Task: estimate the PBEsol result for PbCuLi2 [F-43m, no. 216].
Answer: lowest optical phonon at the zone centre (negative if imaginary) 124.9 cm⁻¹